First-principles data

Cu2CoI4 in Fmm2
functional: r²SCAN
conventional cell volume (Z = 4): 863.3 Å³

ZrCuAu2Te4 in Fmm2
functional: SevenNet-0 (machine-learned potential)
conventional cell volume (32 atoms): 992.2 Å³

Li2BaGeO4 in I-42m
functional: r²SCAN
conventional cell volume: 207.9 Å³
number of atoms in the cell: 16

ordered SrSe0.5Te0.5 in R-3m
functional: SevenNet-l3i5 (machine-learned potential)
conventional cell volume (hexagonal axes): 415.0 Å³
number of atoms in the cell: 12
volume per atom: 34.58 Å³

MnSc2Se4 in Fd-3m
functional: GGA-PBEsol
conventional cell volume (56 atoms): 1318 Å³
volume per atom: 23.54 Å³

orthorhombic indium monosulfide in Pnnm
functional: GGA-PBEsol
conventional cell volume: 183.8 Å³
number of formula units Z: 4

InFeI4Br in P1
functional: r²SCAN+U+rVV10
conventional cell volume: 281.0 Å³
number of formula units Z: 1

In3Y2La in P4/mmm
functional: GGA-PBEsol
conventional cell volume: 160.7 Å³
number of formula units Z: 1

ordered AlSb0.25As0.75 in P-43m
functional: r²SCAN
conventional cell volume: 195.6 Å³
number of atoms in the cell: 8

zinc-blende MgSe in F-43m
functional: MS1
conventional cell volume (Z = 4): 212.5 Å³
volume per atom: 26.56 Å³

NiPdF4 in I-4m2
functional: r²SCAN+U
conventional cell volume: 163.8 Å³
number of formula units Z: 2
volume per atom: 13.65 Å³

C3H5N3O8 in Cmc21
functional: r²SCAN+D3(BJ)
conventional cell volume: 739.8 Å³
number of atoms in the cell: 76
volume per atom: 9.735 Å³